Simulation summary

BRu6Ta2 [Fm-3m, #225] / DFT-r2SCAN / volume of the unit cell 492.5 Å³ / number of formula units Z 4
hcp Al [P63/mmc] / HISS / unit cell volume (2 atoms) 32.41 Å³
ClTl [Pm-3m, #221] / optB86b-vdW / cell volume (2 atoms) 55.46 Å³
LaO6SbSn [P312, #149] / DFT-r2SCAN / unit-cell volume 128.8 Å³ / number of atoms in the cell 9
CaO7Ti3 [Pnma, #62] / DFT-r2SCAN / unit cell volume (Z = 4) 583.4 Å³ / volume per atom 13.26 Å³
AsPSr2Zn [Pmmn, #59] / r2SCAN+rVV10 / conventional cell volume (10 atoms) 258.3 Å³ / volume per atom 25.83 Å³
O2Ti [C2/m, #12] / r2SCAN+U / volume of the conventional unit cell (Z = 16) 582.2 Å³
HgMn3S2Te2 [P3m1, #156] / DFT-PBEsol (remark: not the ground state) / cell volume V (8 atoms) 208.4 Å³ / volume per atom 26.05 Å³
Bi2BrCl2I3 [P1, #1] / HSE06+D3(BJ) / unit-cell volume (8 atoms) 293.6 Å³
Mg3Zn3Se5O [R32] / DFT-PBEsol / unit cell volume (hexagonal axes, 36 atoms) 768.9 Å³
LiMn4O8 [P212121, #19] / r2SCAN+U / unit-cell volume 546.5 Å³ / number of atoms in the cell 52 / volume per atom 10.51 Å³
Br4Zr [P2/c, #13] / DFT (LDA) / unit cell volume 299.3 Å³ / number of atoms in the cell 10 / volume per atom 29.93 Å³